Computed values

Compound	Space group	Case	Functional	Result
Li2PdH2	I4/mmm	-	DFT-r2SCAN	opaque-surface solar absorptance α_sol 48 %; width of the hyperbolic region 1.44 eV; average interband dielectric loss factor ε″ over the 800–2500 nm band 22
orthorhombic V2MoO8(010) covered by cubic SrTiO3(110)	-	-	r²SCAN+rVV10	shortest interfacial contact distance 1.77 Å; interface dipole potential step ΔV -1.19 eV
TiNb2Bi	Cmcm	-	DFT-r2SCAN	average volume per atom 20.1 Å^3/atom
LuSbCl6	C2	-	HSEsol	computed band gap 4.41 eV
CsBrCl2	R-3m	-	DFT (LDA)	bulk modulus K 22 GPa
Th3AsN3	R-3	neutral N vacancy, N-rich	DFT-r2SCAN	formation enthalpy 2.65 eV
Mg6Pd2Au	P4_2/mnm	-	DFT-r2SCAN	real part ε1 of the complex permittivity for 633 nm light -17; ε2 at 633 nm 12
In(001) contact to 1L-MoSSe (S side down)	-	-	r²SCAN+rVV10	work of separation without relaxation 0.445 J m-2; interfacial spacing 3.07 Å; contact work function 4.09 eV; vacuum level with the sheet relative to that without it -0.0995 eV